{"formula": "La₂O₂(CN₂) (lanthanum dioxymonocyanamide)", "sg": "P6₃/mmc", "xc": "r2SCAN with spin–orbit coupling", "magnitude of the valence-band spin splitting [meV]": 0.00, "valence-band spin-splitting constant [eV Å]": 0.00, "spin splitting Δ_CB [meV]": 0.00, "spin-splitting parameter α of the conduction band [eV Å]": 0.00}
{"formula": "CrNb₄C₂S₄", "sg": "P2/m", "xc": "r²SCAN", "heat of formation [eV per atom]": -1.03}
{"formula": "Sr₂ZnRuO₆", "sg": "C2/m", "xc": "r²SCAN", "pressure coefficient of the highest-frequency mode [cm-1/GPa]": 6.2, "−d ln ω_max/d ln V": 1.22, "minimum mode Grüneisen parameter for frequencies at or above 50 cm-1": 0.31, "bulk modulus [GPa]": 149}
{"formula": "low-temperature La₂WO₆", "xc": "HSE06", "clamped-ion dielectric permittivity ε(∞)": 4.40, "index of refraction (n)": 2.10, "optical birefringence": 0.010, "reflectance in the transparent region below the gap": 0.126, "electronic polarisability [Å³ per formula unit]": 15.9}
{"formula": "amorphous Al2O3", "case": "Sr on Al's site, mean over sites", "xc": "HSE06", "remark": "this method failed its lab check; a learned potential made the glass", "(1-/0) defect level above the top of the valence band [eV]": 1.07, "(1-/0) defect level below the bottom of the conduction band [eV]": 4.39}
{"formula": "α-boric oxide", "sg": "P3₁21", "xc": "r²SCAN", "largest linear electro-optic coefficient [pm/V]": 1.10, "maximum n³r [pm/V]": 4.91, "max. EO figure of merit n³r/ε_r (ε_r parallel to the field) [pm/V]": 0.99}
{"formula": "YSc₂AgO", "sg": "P4/mmm", "xc": "r²SCAN", "electric field gradient (EFG) V_zz at scandium nuclei [×10²¹ V/m²]": -1.92, "scandium electric field gradient (EFG) asymmetry parameter": 0.76, "Sc quadrupolar coupling constant C_Q (absolute value) [MHz]": 10.2, "highest Sc NQR frequency [MHz]": 2.06, "electric field gradient (EFG) V_zz at silver nuclei [×10²¹ V/m²]": -1.72, "silver electric field gradient (EFG) asymmetry parameter": 0.00}
{"formula": "Y₃GaO₆", "sg": "Cmc2₁", "case": "biaxial ε_∥ = -1%, (001) plane", "xc": "PBEsol", "remark": "doubtful", "hole effective mass (harmonic mean over directions) [m0]": 2.020}
{"formula": "Ti₂Mo₃Si₃", "sg": "Ibam", "case": "(010) face, 9.7 Å thin film", "xc": "PBEsol", "surface energy [J m⁻²]": 2.79}
{"formula": "Ti4AlC2Sb", "sg": "P-6m2", "xc": "r²SCAN", "electric field gradient (EFG) V_zz at antimony nuclei [×10²¹ V/m²]": -26.6, "antimony electric field gradient (EFG) asymmetry parameter": 0.00, "Sb quadrupolar coupling constant C_Q (absolute value) [MHz]": 350, "highest Sb NQR frequency [MHz]": 105}
{"formula": "YScP₂", "sg": "R3̄m", "xc": "r²SCAN", "CIELAB lightness L*": 68, "CIELAB a*": 0.00, "CIELAB b*": 1, "C*": 1}
{"formula": "MnNi₂Rh₃", "sg": "Cmmm", "xc": "r²SCAN", "unscreened plasma frequency [eV]": 4.14, "Fermi velocity v_F (rms) [×10⁵ m/s]": 2.77, "bulk resistivity × electron mean free path [×10⁻¹⁶ Ω m²]": 9.02, "minimum unscreened plasma frequency [eV]": 3.36, "highest plasma frequency ω_p in any direction [eV]": 4.56, "figure of merit ρλ along the optimal transport axis [×10⁻¹⁶ Ω m²]": 7.49}
{"formula": "Y2MnPdO6", "sg": "P21/c", "xc": "r2SCAN+U", "ΔE_hull [meV atom⁻¹]": 80, "D_calc [g/cm3]": 6.26}
{"formula": "TeSe₂", "sg": "R3̄m", "xc": "r2SCAN+rVV10", "DOS effective mass m_d* of the conduction band [m0]": 0.093, "N_C (300 K) [cm^-3]": 7.1e+17, "energy separation between the two lowest conduction bands [eV]": 0.79, "hole effective mass m_h* [m0]": 0.55, "m_h* (DOS) [m0]": 1.2, "300 K effective density of valence-band states N_V [cm^-3]": 3.4e+19}
{"formula": "Gd₂O₂Se (gadolinium oxyselenide)", "sg": "P6₃/mmc", "xc": "r²SCAN", "hole effective mass in the ab plane [m0]": 0.78, "hole mass parallel to the c-axis [m0]": 4.0}
{"formula": "C12H16CaK2N12O16", "sg": "C2/m", "case": "F on O's site, site 4i at 0.11 0 0.33", "xc": "r2SCAN+rVV10 with HSE06 band edges", "(1-/1+) defect level above the top of the valence band [eV]": 4.10, "(1-/1+) defect level below the bottom of the conduction band [eV]": 2.10}
{"formula": "Nb₃V₂Fe", "sg": "P2/m", "xc": "PBEsol", "electronic density of states near the Fermi level (within about 0.4 eV) [states/eV per atom]": 1.092, "frequency of the highest optical mode at Γ in the computed cell [cm^-1]": 274.1}
{"formula": "Sc₃IrZn₂", "sg": "Cmmm", "xc": "r²SCAN", "second-order elastic constant C11 [GPa]": 187, "second-order elastic constant C12 [GPa]": 29.5, "second-order elastic constant C13 [GPa]": 88.4, "second-order elastic constant C22 [GPa]": 197, "second-order elastic constant C23 [GPa]": 94.6, "second-order elastic constant C33 [GPa]": 133}
{"formula": "Li₄Tl₃Pb", "sg": "I4/mmm", "xc": "r²SCAN", "real part of the relative permittivity at 633 nm": -25, "absorptive part ε_2 of the complex permittivity for 633 nm light": 4.5}
{"formula": "FeSi-type RhSn", "xc": "r²SCAN", "resistivity ρ at 300 K [μΩ·cm]": 48.0}
{"formula": "Sr₂CuMnO₃S", "sg": "P4/nmm", "xc": "r²SCAN", "saturation magnetisation μ_0M_s [T]": 0.40, "spin polarization at E_F [%]": 81}
{"formula": "Bi3Mo2SbO12", "sg": "P1", "xc": "r2SCAN, without spin-orbit coupling, over all directions", "electron effective mass m* [m0]": 1.52}
{"formula": "CaMnF₅", "sg": "C2/c", "xc": "r2SCAN+U shifted to the HSE06 gap", "refractive index n (λ → ∞)": 1.47, "clamped-ion dielectric permittivity ε(∞)": 2.17, "n at 589 nm": 1.49, "birefringence in the long-wavelength limit": 0.081, "589 nm birefringence": 0.085, "ν_d": 53}
{"formula": "2H-molybdenum diselenide", "sg": "P6₃/mmc", "case": "n-type conduction", "xc": "r2SCAN with spin–orbit coupling", "remark": "The undoped crystal's own electrons and holes change the coefficient by 10 μV/K or more up to 10¹⁸ per cm³ at 900 K, and the second set's often at heavier doping and lower temperature too. Those values hang on the gap, and on giving electrons and holes the same relaxation time. r2SCAN usually makes a gap too narrow. HSE06 gives these bands a gap of 1.46 eV", "S (600 K, doping 1e+18 cm⁻³) [uV/K]": -736, "S (600 K, doping 1e+19 cm⁻³) [uV/K]": -538, "S (600 K, doping 1e+20 cm⁻³) [uV/K]": -342, "S (600 K, doping 1e+21 cm⁻³) [uV/K]": -159}
{"formula": "C₈H₄As₂", "sg": "P2₁/c", "case": "external pressure of 2 GPa", "xc": "rVV10", "electron effective mass m* [m0]": 0.73}
{"formula": "Cu₂GeSb₂S₆", "sg": "Cm", "xc": "r2SCAN+rVV10", "heat of formation [eV per atom]": -0.31}
{"formula": "MgGa₂GeN₄", "sg": "I4̄2m", "xc": "r²SCAN", "number of 4s electrons per gallium atom in filled states": 0.8, "occupied Ga 4s band centre relative to the VBM [eV]": -7.38, "number of 4p electrons per gallium atom in filled states": 1.0, "occupied Ga 4p band centre relative to the VBM [eV]": -3.09, "number of 4s electrons per germanium atom in filled states": 0.9, "occupied Ge 4s band centre relative to the VBM [eV]": -9.93}
{"formula": "V₂Rh₃Ir₃", "sg": "Pmmm", "xc": "r²SCAN", "heat of formation [eV per atom]": -0.48}
{"formula": "Sr₃Os₂O₉", "sg": "R3̄m", "xc": "r²SCAN", "modulus of rigidity (G) [GPa]": 57, "elastic modulus [GPa]": 149}
{"formula": "LaZrSbO₆", "sg": "P312", "xc": "r²SCAN", "total (electronic + ionic) dielectric constant": 18.0}
{"formula": "BaCuGe₃", "sg": "I4mm", "xc": "HISS", "mean atomic volume [Å³/atom]": 21.1}
{"formula": "ZrTe", "sg": "P-6m2", "case": "Na substituting for Zr, 2.78% Na", "xc": "r2SCAN+D3(BJ)", "electronic density of states near the Fermi level (within about 0.4 eV) [states/eV per atom]": 0.298}